r²SCAN predicts that C14 NbMn2 has a states at the Fermi level of 0.78 per eV per atom.
r²SCAN gives Sc3Rh2Sn [P4/mmm] a states at the Fermi level of 0.38 per eV per atom.
r²SCAN predicts that Sc2Zr3Ge4 [#14] has a states at the Fermi level of 0.59 per eV per atom.
r²SCAN gives CaRhZnGe2 [#119] a states at the Fermi level of 0.51 per eV per atom.
r²SCAN gives Sr6Ag2S [#14] a states at the Fermi level of 0.72 per eV per atom.
r²SCAN predicts that CaY3Pt4 [#139] has a states at the Fermi level of 0.45 per eV per atom.
r²SCAN gives Ba3Zn4 [#63] a states at the Fermi level of 0.70 per eV per atom.
r²SCAN gives Cu3PS4 [#215] a states at the Fermi level of 0.019 per eV per atom.
r²SCAN gives Hf3Rh2Pd2 [#12] a states at the Fermi level of 0.49 per eV per atom.
r²SCAN gives PdCu3 [#139] a states at the Fermi level of 0.31 per eV per atom.
r²SCAN predicts that La2W2C3 [P21/c] has a states at the Fermi level of 0.40 per eV per atom.
r²SCAN predicts that MgTi2Pt2 [#127] has a states at the Fermi level of 0.46 per eV per atom.